* ZrTi2B6 (space group R-3m): HSE06 frequency of the lowest Γ-point optical mode (negative values denote imaginary frequencies) 296.8 1/cm
* VAu5 (space group Cmmm): r2SCAN incompressibility 147 GPa
* Ca-Ag-Ga compound Ca3Ag2Ga4 (space group C2/m): r2SCAN mean Bader charge on calcium atoms 1.37 e, mean Bader charge on silver atoms -0.85 e, mean Bader charge on gallium atoms -0.60 e
* Nb3VSe6 (niobium vanadium selenide) (space group P6322), (0001)-oriented surface, a half-occupied layer of V termination above 3 Se: r2SCAN surface energy per unit area 0.77 J m⁻²